{"compound": "amorphous Al62Y21Hf17 oxide", "method": "r2SCAN+rVV10", "remark": "a learned potential made the glass", "specific heat capacity in the harmonic approximation at 500 K [J/g·K]": 0.608, "specific heat capacity in the harmonic approximation at 600 K [J/g·K]": 0.635}
{"compound": "NaSeH", "space_group": "R3m", "method": "r2SCAN", "CBM effective mass [m_0]": 0.29}
{"compound": "IrRhTe4", "space_group": "P2/m, No. 10", "method": "r2SCAN+rVV10", "mean atomic volume [Å³ per atom]": 24}
{"compound": "C15H16N2O6", "space_group": "P21, No. 4", "method": "HSE06", "calculated direct gap Eg^dir [eV]": 4.67, "calculated Eg^SOC [eV]": 4.65}
{"compound": "Na6Cl5F", "space_group": "C2/m, No. 12", "method": "r2SCAN", "E_hull [meV per atom]": 43, "E_coh per atom [eV/atom]": 3.35, "theoretical density [g/cm^3]": 2.27}
{"compound": "KTl2VF6", "space_group": "P21/c", "method": "r2SCAN+U", "E_hull [meV per atom]": 0.0, "theoretical density [g/cm^3]": 5.78, "spin-orbit-corrected formation energy per atom [eV/atom]": -2.672}
{"compound": "NbKCs2Br6", "space_group": "C2/m, No. 12", "method": "r2SCAN+rVV10", "electron m* (∥ b) [m_0]": 2.7, "me* at 11° from the (100) plane normal [m_0]": 3.9, "conduction-band effective mass at 11° from the c axis [m_0]": 8.8}
{"compound": "rock salt tantalum monocarbide", "space_group": "Fm-3m, No. 225", "method": "r2SCAN", "Poisson's ratio νH in the Hill approximation": 0.223, "polycrystalline longitudinal sound velocity [km s⁻¹]": 6.711, "transverse elastic wave velocity in the polycrystal [km s⁻¹]": 4.006, "Debye temperature ΘD from the average sound velocity [K]": 591.7, "expt.": "Poisson's ratio = 0.24 (face centered cubic), Debye temperature = 573 K (from elastic constants, per gram-atom of alloy)"}